Q: What does r²SCAN give for PtGeSb (P2/m)?
A: The volume of the conventional unit cell (6 atoms) is 127.6 Å³.

Task: estimate the PBEsol result for Zr<sub>2</sub>TiNi<sub>4</sub>Ge<sub>4</sub> (Immm).
Answer: volume of the conventional unit cell 316.1 Å³ and number of atoms in the cell 22

Task: estimate the PBE result for Zn (R-3m).
Answer: volume of the conventional unit cell (hexagonal axes, 3 atoms) 46.77 Å³

Task: estimate the PBEsol+SOC result for rock-salt RaSe.
Answer: volume of the conventional unit cell 306.7 Å³, number of formula units Z 4 and volume per atom 38.34 Å³

Task: estimate the r²SCAN result for Sm<sub>4</sub>EuNi<sub>3</sub>C (Pmmn).
Answer: volume of the conventional unit cell (Z = 2) 422.8 Å³

Task: estimate the r²SCAN+rVV10 result for Li2GeSiO5 (Cm).
Answer: volume of the conventional unit cell (18 atoms) 241.4 Å³

Task: estimate the PBEsol result for K<sub>2</sub>LiScCl<sub>6</sub> (I4/m).
Answer: volume of the conventional unit cell (20 atoms) 481.9 Å³

Task: estimate the HSE06 result for Sr<sub>2</sub>Zn<sub>3</sub>O<sub>5</sub> (Immm).
Answer: volume of the conventional unit cell 259.5 Å³ and number of atoms in the cell 20

Q: What does r²SCAN give for KCaSb (F-43m)?
A: The volume of the conventional unit cell (Z = 4) is 426.8 Å³.

Q: What does PBEsol give for SrAlGeH (P3m1)?
A: The volume of the conventional unit cell (4 atoms) is 75.06 Å³ and the volume per atom is 18.77 Å³.

Task: estimate the GFN1-xTB (tight binding) result for TiSe (P-6m2).
Answer: volume of the conventional unit cell 36.53 Å³ and number of atoms in the cell 2

Q: What does SevenNet-0+D3(BJ) (machine-learned potential) give for Sr3AlO4F (I4/mcm)?
A: The volume of the conventional unit cell (Z = 4) is 512.0 Å³.

Task: estimate the r²SCAN+rVV10 result for AgNiPS<sub>4</sub> (C2/m).
Answer: volume of the conventional unit cell (28 atoms) 537.0 Å³ and volume per atom 19.18 Å³

Task: estimate the r²SCAN result for LiSi<sub>3</sub>N<sub>4</sub> (Pbcn).
Answer: volume of the conventional unit cell 668.8 Å³ and number of formula units Z 8

Task: estimate the r²SCAN+rVV10 result for PtRuTe<sub>4</sub> (P2<sub>1</sub>/c).
Answer: volume of the conventional unit cell 276.7 Å³ and number of atoms in the cell 12

Q: What does MACE-MPA-0 (machine-learned potential) give for Pd6AuCu (P4/mmm)?
A: The volume of the conventional unit cell is 122.8 Å³ and the number of formula units Z is 1.

Task: estimate the BEEF-vdW result for uranium iron germanide (UFe2Ge2) (#139).
Answer: volume of the conventional unit cell (Z = 2) 160.3 Å³

Q: What does PET-OMat-S (machine-learned potential) give for ordered Sc<sub>0.25</sub>In<sub>0.25</sub>Ga<sub>0.5</sub>N (P3m1)?
A: The volume of the conventional unit cell is 108.5 Å³ and the number of atoms in the cell is 8.

Q: What does LAK give for AgCuPdAl (F-43m)?
A: The volume of the conventional unit cell (Z = 4) is 243.4 Å³.

Q: What does HSE06 give for NiPt<sub>2</sub>Co (P4/mmm)?
A: The volume of the conventional unit cell (Z = 1) is 54.90 Å³.

Task: estimate the LDA result for LiZnN (F-43m).
Answer: volume of the conventional unit cell 109.5 Å³ and number of atoms in the cell 12

Q: What does PBE give for Lu<sub>2</sub>HfSiO<sub>7</sub> (Cm)?
A: The volume of the conventional unit cell (Z = 2) is 317.7 Å³ and the volume per atom is 14.44 Å³.

Q: What does PBEsol give for NiSi2 (Fm-3m)?
A: The volume of the conventional unit cell is 156.7 Å³ and the number of formula units Z is 4.

Q: What does LDA give for W<sub>3</sub>MoS<sub>2</sub>Se<sub>6</sub> (Pmm2)?
A: The volume of the conventional unit cell is 227.7 Å³, the number of formula units Z is 1 and the volume per atom is 18.97 Å³.